## Ag3Au7Zn2 in P2/m
DFT-r2SCAN results
Ag 4d partial density of states at the Fermi level per eV per Ag atom: 0.042
Au 5d partial density of states at the Fermi level per eV per Au atom: 0.074
Zn 3d partial density of states at the Fermi level per eV per Zn atom: 0.005

## In4AlP3SbAs in P1
DFT-r2SCAN results
mean atomic volume: 27 Å3/atom